First-principles data

HfNb2Sn (space group P42/mmc), (111) surface by DFT-PBEsol → surface energy 1.9 J/m2
BaBi₂O₄(201) slab (space group C2/m), top layer Bi, then O by r²SCAN+rVV10 → surface energy 0.3 J/m2